First-principles data

AlNi2W (Fm-3m)
functional: EAM (force field)
unit cell volume (16 atoms): 219.4 Å³
volume per atom: 13.71 Å³

WMoU2N8 (I4/mmm)
functional: PBEsol+SOC
unit cell volume: 256.3 Å³
number of formula units Z: 2

rubidium monoxide (R-3m)
functional: rev-vdW-DF2
unit cell volume (hexagonal axes): 518.2 Å³
number of formula units Z: 6

tin monoselenide (P63/mmc)
functional: PBE
unit cell volume (4 atoms): 113.3 Å³

cadmium zirconate (R32)
functional: PBE
unit cell volume (hexagonal axes, Z = 6): 412.3 Å³

W5Nb2Ta (Cmmm)
functional: PBEsol
unit cell volume: 520.6 Å³
number of formula units Z: 4

Ir2HfTiY (I-4m2)
functional: PET-OMat-S (machine-learned potential)
unit cell volume: 206.7 Å³
number of formula units Z: 2

GaB2As2Sb (P3m1)
functional: LDA
unit cell volume (6 atoms): 105.9 Å³
volume per atom: 17.65 Å³